Within r2SCAN+rVV10, FrTlS₄ (francium thallium sulfide) (P1, triclinic) is found to have an electric field gradient Vzz at Fr of 9.02 ×10²¹ V/m², an EFG asymmetry parameter η at the Fr site of 0.76, an electric field gradient Vzz at Tl of -18.1 ×10²¹ V/m² and an EFG asymmetry parameter η at the Tl site of 0.28.

Ba₂Mg₃In₄Al intermetallic (P4̄m2, tetragonal) was studied in r2SCAN, where its electric field gradient Vzz at Ba equals -3.35 ×10²¹ V/m², its EFG asymmetry parameter η at the Ba site equals 0.90, its magnitude of the Ba quadrupole coupling constant equals 19.1 MHz, its highest NQR transition frequency for Ba equals 10.8 MHz, its electric field gradient Vzz at Al equals -0.60 ×10²¹ V/m² and its EFG asymmetry parameter η at the Al site equals 0.00.

LaBiSb (lanthanum bismuth antimonide) (Cmcm, orthorhombic) was studied in r2SCAN+rVV10, where its electric field gradient Vzz at La equals 1.98 ×10²¹ V/m², its EFG asymmetry parameter η at the La site equals 0.93, its magnitude of the La quadrupole coupling constant equals 9.88 MHz, its highest NQR transition frequency for La equals 1.92 MHz, its electric field gradient Vzz at Bi equals 89.4 ×10²¹ V/m² and its EFG asymmetry parameter η at the Bi site equals 0.64.

Within r2SCAN+rVV10, Ba₂SeS (I4₁/amd, tetragonal) is found to have an electric field gradient Vzz at S of -0.60 ×10²¹ V/m², an EFG asymmetry parameter η at the S site of 0.00, a magnitude of the S quadrupole coupling constant of 1.01 MHz and a highest NQR transition frequency for S of 0.505 MHz.

Sr₂Cu₃O₄I₂ (I4/mmm, tetragonal) was studied in r2SCAN+U, where its electric field gradient Vzz at Sr equals -0.60 ×10²¹ V/m², its EFG asymmetry parameter η at the Sr site equals 0.02, its magnitude of the Sr quadrupole coupling constant equals 4.41 MHz, its highest NQR transition frequency for Sr equals 0.734 MHz, its electric field gradient Vzz at O equals 8.18 ×10²¹ V/m² and its EFG asymmetry parameter η at the O site equals 0.71.

Within r2SCAN, Ca2RhCuN (P4/mmm) is found to have an electric field gradient Vzz at Ca of -4.81 ×10²¹ V/m², an EFG asymmetry parameter η at the Ca site of 0.48, a magnitude of the Ca quadrupole coupling constant of 4.74 MHz, a highest NQR transition frequency for Ca of 0.993 MHz, an electric field gradient Vzz at Rh of -15.3 ×10²¹ V/m² and an EFG asymmetry parameter η at the Rh site of 0.00.

C₈H₁₁ClOPtS (P1̄, triclinic) was studied in r2SCAN+rVV10, where its electric field gradient Vzz at O equals 14.9 ×10²¹ V/m², its EFG asymmetry parameter η at the O site equals 0.08, its magnitude of the O quadrupole coupling constant equals 9.21 MHz, its highest NQR transition frequency for O equals 2.76 MHz, its electric field gradient Vzz at S equals -7.70 ×10²¹ V/m² and its EFG asymmetry parameter η at the S site equals 0.56.

Within r2SCAN, CaLaN4 (C2) is found to have an electric field gradient Vzz at Ca of 1.64 ×10²¹ V/m², an EFG asymmetry parameter η at the Ca site of 0.03, a magnitude of the Ca quadrupole coupling constant of 1.62 MHz, a highest NQR transition frequency for Ca of 0.347 MHz, an electric field gradient Vzz at La of 7.85 ×10²¹ V/m² and an EFG asymmetry parameter η at the La site of 0.45.

Ta₃CrAl₂C (tantalum chromium aluminum carbide) (Fd3̄m, cubic) was studied in r2SCAN, where its electric field gradient Vzz at Ta equals -20.4 ×10²¹ V/m², its EFG asymmetry parameter η at the Ta site equals 0.68, its magnitude of the Ta quadrupole coupling constant equals 1567 MHz, its highest NQR transition frequency for Ta equals 320 MHz, its electric field gradient Vzz at Cr equals 1.45 ×10²¹ V/m² and its EFG asymmetry parameter η at the Cr site equals 0.00.

Within r2SCAN+U, Ba₂CuF₆ (barium copper fluoride) (C2/m, monoclinic) is found to have an electric field gradient Vzz at Ba of -7.62 ×10²¹ V/m², an EFG asymmetry parameter η at the Ba site of 0.50, a magnitude of the Ba quadrupole coupling constant of 43.5 MHz, a highest NQR transition frequency for Ba of 22.6 MHz, an electric field gradient Vzz at Cu of -23.9 ×10²¹ V/m² and an EFG asymmetry parameter η at the Cu site of 0.05.

Within r2SCAN, Zn3Ta2O8 (C2/c) is found to have an electric field gradient Vzz at Ta of -11.2 ×10²¹ V/m², an EFG asymmetry parameter η at the Ta site of 0.53, a magnitude of the Ta quadrupole coupling constant of 862 MHz and a highest NQR transition frequency for Ta of 179 MHz.

Within r2SCAN, Zr2FeZn3 (R-3m) is found to have an electric field gradient Vzz at Zr of 2.69 ×10²¹ V/m², an EFG asymmetry parameter η at the Zr site of 0.00, a magnitude of the Zr quadrupole coupling constant of 11.4 MHz, a highest NQR transition frequency for Zr of 3.43 MHz, an electric field gradient Vzz at Fe of -0.47 ×10²¹ V/m² and an EFG asymmetry parameter η at the Fe site of 0.00.

Pb₄LuSb₃O₁₃ (R3m, rhombohedral) was studied in r2SCAN, where its electric field gradient Vzz at Lu equals 8.13 ×10²¹ V/m², its EFG asymmetry parameter η at the Lu site equals 0.00, its magnitude of the Lu quadrupole coupling constant equals 686 MHz, its highest NQR transition frequency for Lu equals 147 MHz, its electric field gradient Vzz at Sb equals -13.2 ×10²¹ V/m² and its EFG asymmetry parameter η at the Sb site equals 0.00.

Within r2SCAN+rVV10, Cd(H₂PO₄)₂·2H₂O (P2₁/c, monoclinic) is found to have an electric field gradient Vzz at Cd of 2.29 ×10²¹ V/m², an EFG asymmetry parameter η at the Cd site of 0.45, an electric field gradient Vzz at P of 3.39 ×10²¹ V/m² and an EFG asymmetry parameter η at the P site of 0.79.

Within r2SCAN+rVV10, NaCdSb (sodium cadmium antimonide) (Pnma, orthorhombic) is found to have an electric field gradient Vzz at Sb of -10.2 ×10²¹ V/m², an EFG asymmetry parameter η at the Sb site of 0.67, a magnitude of the Sb quadrupole coupling constant of 134 MHz and a highest NQR transition frequency for Sb of 37.5 MHz.

YMg₆Hf intermetallic (Cmmm, orthorhombic) was studied in r2SCAN, where its electric field gradient Vzz at Y equals -6.87 ×10²¹ V/m², its EFG asymmetry parameter η at the Y site equals 0.33, its electric field gradient Vzz at Hf equals -20.5 ×10²¹ V/m², its EFG asymmetry parameter η at the Hf site equals 0.22, its magnitude of the Hf quadrupole coupling constant equals 1670 MHz and its highest NQR transition frequency for Hf equals 356 MHz.

Pb₂As₂Po₅ (P3̄m1, trigonal) was studied in r2SCAN+rVV10, where its electric field gradient Vzz at Pb equals -1.09 ×10²¹ V/m², its EFG asymmetry parameter η at the Pb site equals 0.00, its electric field gradient Vzz at As equals -2.32 ×10²¹ V/m², its EFG asymmetry parameter η at the As site equals 0.00, its magnitude of the As quadrupole coupling constant equals 17.4 MHz and its highest NQR transition frequency for As equals 8.71 MHz.

CuNb₄C₂S₄ (P3m1, trigonal) was studied in r2SCAN+rVV10, where its electric field gradient Vzz at Cu equals -3.37 ×10²¹ V/m², its EFG asymmetry parameter η at the Cu site equals 0.00, its magnitude of the Cu quadrupole coupling constant equals 17.9 MHz and its highest NQR transition frequency for Cu equals 8.96 MHz.

K₃AgMgCl₆ (potassium silver magnesium chloride) (R3̄m, rhombohedral) was studied in r2SCAN+rVV10, where its electric field gradient Vzz at K equals -2.23 ×10²¹ V/m², its EFG asymmetry parameter η at the K site equals 0.60, its magnitude of the K quadrupole coupling constant equals 3.25 MHz, its highest NQR transition frequency for K equals 1.72 MHz, its electric field gradient Vzz at Ag equals -2.59 ×10²¹ V/m² and its EFG asymmetry parameter η at the Ag site equals 0.00.

FePdPtAg intermetallic (P4mm, tetragonal) was studied in r2SCAN, where its electric field gradient Vzz at Fe equals -0.74 ×10²¹ V/m², its EFG asymmetry parameter η at the Fe site equals 0.00, its electric field gradient Vzz at Pd equals 1.52 ×10²¹ V/m², its EFG asymmetry parameter η at the Pd site equals 0.00, its magnitude of the Pd quadrupole coupling constant equals 24.2 MHz and its highest NQR transition frequency for Pd equals 7.27 MHz.

Y₃InAl₃ intermetallic (C2/m, monoclinic) was studied in r2SCAN, where its electric field gradient Vzz at In equals 6.45 ×10²¹ V/m², its magnitude of the In quadrupole coupling constant equals 120 MHz and its highest NQR transition frequency for In equals 19.8 MHz.

Within r2SCAN+U+rVV10, In₂TiBr₂Cl₄ (C2/m, monoclinic) is found to have an electric field gradient Vzz at In of 1.52 ×10²¹ V/m², an EFG asymmetry parameter η at the In site of 0.17, a magnitude of the In quadrupole coupling constant of 28.4 MHz, a highest NQR transition frequency for In of 4.73 MHz, an electric field gradient Vzz at Ti of 2.54 ×10²¹ V/m² and an EFG asymmetry parameter η at the Ti site of 0.08.

Y₄AlTeSe₂ (P2/m, monoclinic) was studied in r2SCAN+rVV10, where its electric field gradient Vzz at Al equals 2.59 ×10²¹ V/m², its EFG asymmetry parameter η at the Al site equals 0.10, its magnitude of the Al quadrupole coupling constant equals 9.19 MHz, its highest NQR transition frequency for Al equals 2.75 MHz, its electric field gradient Vzz at Te equals 5.58 ×10²¹ V/m² and its EFG asymmetry parameter η at the Te site equals 0.00.

Within r2SCAN, Sr2AgZn6Al (C2/m) is found to have an electric field gradient Vzz at Al of 1.28 ×10²¹ V/m², an EFG asymmetry parameter η at the Al site of 0.13, a magnitude of the Al quadrupole coupling constant of 4.54 MHz and a highest NQR transition frequency for Al of 1.36 MHz.